When Zn₂NiSeO₆ (space group C2/c, No. 15) is calculated with r2SCAN+U, the ⟨q_Bader⟩(Zn) is 1.37 e, the ⟨q_Bader⟩(Ni) is 1.34 e, the ⟨q_Bader⟩(Se) is 2.88 e and the ⟨q_Bader⟩(O) is -1.16 e.